{"compound": "Ba7Nb3O15", "space_group": "P1", "method": "r²SCAN", "convex hull distance ΔE_hull [meV/atom]": 24, "energy of cohesion [eV per atom]": 6.09, "mass density [g/cc]": 5.89}
{"compound": "BaCu₂Ge₂O₇", "space_group": "Pnma, No. 62", "method": "r²SCAN", "convex hull distance ΔE_hull [meV/atom]": 1, "energy of cohesion [eV per atom]": 4.89, "mass density [g/cc]": 5.20}
{"compound": "MnCr₂Ti₃(PO₄)₆", "space_group": "P1, No. 1", "method": "r²SCAN+U", "convex hull distance ΔE_hull [meV/atom]": 54, "mass density [g/cc]": 3.24}
{"compound": "K2BaMnV2O8", "space_group": "P-3m1", "method": "r²SCAN+U", "convex hull distance ΔE_hull [meV/atom]": 0.0, "mass density [g/cc]": 4.00}
{"compound": "CsRbAgAs", "space_group": "P2₁/m, No. 11", "method": "r²SCAN+rVV10", "convex hull distance ΔE_hull [meV/atom]": 1, "energy of cohesion [eV per atom]": 2.44, "mass density [g/cc]": 4.93}
{"compound": "NiSb₂F₈", "space_group": "C2/c, No. 15", "method": "r²SCAN+U", "convex hull distance ΔE_hull [meV/atom]": 62, "mass density [g/cc]": 3.98, "E_form (SOC) [eV per atom]": -2.376}
{"compound": "AgWO₄", "space_group": "P2/c, No. 13", "method": "r²SCAN", "convex hull distance ΔE_hull [meV/atom]": 44, "energy of cohesion [eV per atom]": 5.26, "mass density [g/cc]": 7.82, "E_form (SOC) [eV per atom]": -1.550}
{"compound": "Hg2ZnO2(SeO4)", "space_group": "P-1", "method": "r²SCAN", "convex hull distance ΔE_hull [meV/atom]": 0.0, "energy of cohesion [eV per atom]": 3.01, "mass density [g/cc]": 7.49, "E_form (SOC) [eV per atom]": -0.814}
{"compound": "CuGaTeSe", "space_group": "I212121", "method": "r²SCAN+rVV10", "convex hull distance ΔE_hull [meV/atom]": 24, "energy of cohesion [eV per atom]": 3.51, "mass density [g/cc]": 5.84, "E_form (SOC) [eV per atom]": -0.411}
{"compound": "Ti₂OsPdSb₂", "space_group": "I4̄2d, No. 122", "method": "r²SCAN", "convex hull distance ΔE_hull [meV/atom]": 0.0, "energy of cohesion [eV per atom]": 5.10, "mass density [g/cc]": 9.03, "E_form (SOC) [eV per atom]": -0.640}
{"compound": "Tl₂Ag₂US₄", "space_group": "C2/m, No. 12", "method": "r²SCAN", "convex hull distance ΔE_hull [meV/atom]": 0.0, "energy of cohesion [eV per atom]": 3.88, "mass density [g/cc]": 7.44, "E_form (SOC) [eV per atom]": -0.825}
{"compound": "Cs₂CdI₃Cl", "space_group": "Immm, No. 71", "method": "r²SCAN+rVV10", "convex hull distance ΔE_hull [meV/atom]": 30, "energy of cohesion [eV per atom]": 2.72, "mass density [g/cc]": 4.45, "E_form (SOC) [eV per atom]": -1.484}